DFT results

chalcopyrite BeSnAs2 (I-42d) by DFT-r2SCAN -> E above hull 0.0 meV per atom, atomisation energy per atom 3.45 eV per atom, D_calc 5.18 g/cm3, ΔHf (incl. SOC) -0.251 eV per atom